Simulation summary

compound, space group, functional, result
Pb2AsTaO6, "Amm2, #38", PBEsol, unit cell volume (20 atoms) 291.4 Å³
Cs2HfCl6, Fm-3m, PBE, unit cell volume 1234 Å³; number of atoms in the cell 36
W2CoCuAl4, "R-3m, #166", PBEsol, cell volume (hexagonal axes) 328.3 Å³; number of formula units Z 3
AlB2P2As, "I-4m2, #119", PET-OMAD-S (machine-learned potential), cell volume 179.4 Å³; number of formula units Z 2
Sc5Ga3, "P6_3/mcm, #193", optB86b-vdW, volume of the unit cell (Z = 2) 329.8 Å³
AlScN2, "P4/mmm, #123", rev-vdW-DF2, unit cell volume 40.38 Å³; number of atoms in the cell 4; volume per atom 10.10 Å³
Ag8Mg3PtGa4F28, "P1, #1", r2SCAN, volume of the unit cell 579.0 Å³; number of formula units Z 1; volume per atom 13.16 Å³
C7H3ClN2O2, "P-1, #2", rVV10, unit cell volume 362.2 Å³; number of formula units Z 2; volume per atom 12.07 Å³
BeZn4Se4Te, R3m, MACE-MPA-0+D3(BJ) (machine-learned potential), conventional cell volume (hexagonal axes) 679.9 Å³; number of atoms in the cell 30
CdI2-type CoI2, -, r2SCAN+U, volume of the conventional unit cell (Z = 1) 100.1 Å³
Ca(IO3)(OH), "P1, #1", r2SCAN, unit cell volume (7 atoms) 112.6 Å³; volume per atom 16.08 Å³
Au5Pt3, "P4/mmm, #123", LDA, volume of the unit cell (8 atoms) 127.4 Å³; volume per atom 15.93 Å³
Sc4Pd2CuZn, "R-3m, #166", r2SCAN, cell volume V (hexagonal axes) 427.4 Å³; number of formula units Z 3
KIn2Br3, "Immm, #71", r2SCAN, volume of the conventional unit cell 436.5 Å³; number of atoms in the cell 12
LuSc2InN, P4/mmm, r2SCAN, unit cell volume (5 atoms) 92.71 Å³
Y2FeNi9, "Immm, #71", r2SCAN, cell volume (Z = 2) 322.3 Å³